NaBC (P6$_3$/mmc) by SCAN → unit cell volume 56.39 Å³, number of formula units Z 2
Ga7AlAs7Bi (R3m) by PET-MAD-S 1.6+D3(BJ) (machine-learned potential) → cell volume (hexagonal axes) 1127 Å³, number of formula units Z 3
AlYO$_3$ (P3m1) by MACE-MPA-0 (machine-learned potential) (remark: doubtful: it relaxed to a cell whose proportions differ from the given one's by over 8%) → volume of the unit cell 65.43 Å³, number of formula units Z 1
Ca$_3$As$_2$P (P-62m) by DFT-PBEsol → unit cell volume (12 atoms) 296.6 Å³
Hf$_2$ZrTi$_2$N$_5$ (C2/m) by DFT-r2SCAN → unit cell volume 219.1 Å³, number of formula units Z 2
Os$_2$OCl$_8$ (C2/m) by r2SCAN+rVV10 → volume of the conventional unit cell (22 atoms) 543.8 Å³
orthorhombic perovskite calcium titanate by DFT-HSE06 → unit-cell volume 221.5 Å³, number of formula units Z 4
SrNiRuSn2 (P4/nmm) by DFT-r2SCAN → conventional cell volume (10 atoms) 217.0 Å³, volume per atom 21.70 Å³
Rb$_2$LaThS$_4$ (P2/m) by r2SCAN+rVV10 → cell volume V (8 atoms) 233.8 Å³, volume per atom 29.22 Å³
yttrium niobate (Cmmm) by DFT-HSE06 → unit cell volume (12 atoms) 157.7 Å³
Hf$_2$NiAsP (P6$_3$/mmc) by MACE-MPA-0 (machine-learned potential) → cell volume (Z = 2) 165.2 Å³
WNb$_2$S$_4$Se$_2$ (P3m1) by GFN1-xTB (tight binding) (remark: doubtful: it relaxed to a cell whose proportions differ from the given one's by over 8%) → unit-cell volume 156.6 Å³, number of formula units Z 1
LiNbVF$_6$ (P4$_2$nm) by DFT-r2SCAN → volume of the unit cell 208.6 Å³, number of atoms in the cell 18
AuCuSn$_2$ (Imm2) by MACE-MPA-0 (machine-learned potential) → volume of the unit cell 347.3 Å³, number of formula units Z 4
TeCl (C2/m) by optPBE-vdW → cell volume V 500.5 Å³, number of atoms in the cell 16
Ca2MgBi2 (Cmc21) by r2SCAN+rVV10 → conventional cell volume (Z = 4) 618.8 Å³
ZrSi$_3$C$_4$ (R3m) by GFN1-xTB (tight binding) → unit-cell volume (hexagonal axes) 319.9 Å³, number of formula units Z 3
W$_2$TiVO$_8$ (Cmmm) by PET-OMat-S (machine-learned potential) (remark: not the ground state; doubtful: it relaxed to a cell whose proportions differ from the given one's by over 8%) → cell volume (Z = 2) 276.1 Å³
Sc$_4$BiTe$_4$ (C2/m) by PET-MAD-S 1.6 (machine-learned potential) → unit cell volume (Z = 2) 514.6 Å³
Ca$_2$NbTiO$_6$ (P4/mmm) by DFT-PBEsol → volume of the unit cell (Z = 1) 120.1 Å³, volume per atom 12.01 Å³
germanium diselenide (P-3m1) by vdW-DF3-opt1 → conventional cell volume (Z = 1) 67.37 Å³
tin diselenide (I-42d) by GAM → unit cell volume 428.7 Å³, number of formula units Z 4
Cs$_2$Zr(BO$_3$)$_2$ (R-3m) by r2SCAN+rVV10 → conventional cell volume (hexagonal axes, Z = 3) 505.6 Å³
RbPuO$_4$ (Pmmm) by DFT-r2SCAN → volume of the conventional unit cell (Z = 2) 220.9 Å³, volume per atom 18.41 Å³
La$_8$P$_4$Se$_3$ (C2/m) by DFT-r2SCAN → unit cell volume (Z = 2) 891.3 Å³, volume per atom 29.71 Å³
AlGeSe$_3$ (P-31m) by r2SCAN+rVV10 → unit cell volume 235.1 Å³, number of formula units Z 2, volume per atom 23.51 Å³
LiCuAl$_2$S$_4$ (I-4) by DFT (LDA) → unit-cell volume (Z = 2) 289.3 Å³
MgNd$_3$O$_{14}$PbSb$_3$ (R-3m) by DFT-r2SCAN → unit cell volume (hexagonal axes) 885.1 Å³, number of atoms in the cell 66
Li$_{14}$Cu$_2$S$_9$ (P-3) by DFT-r2SCAN → volume of the conventional unit cell 408.5 Å³, number of atoms in the cell 25
Cu$_7$PtP$_8$N$_{16}$ (I-4) by B3LYP → volume of the unit cell 645.1 Å³, number of formula units Z 2, volume per atom 10.08 Å³
Sc$_2$YN$_3$ (P-3m1) by PET-OMat-S (machine-learned potential) → cell volume (12 atoms) 150.9 Å³, volume per atom 12.57 Å³
NbCo$_6$Al$_5$ (Cmmm) by DFT-r2SCAN → volume of the conventional unit cell 288.7 Å³, number of atoms in the cell 24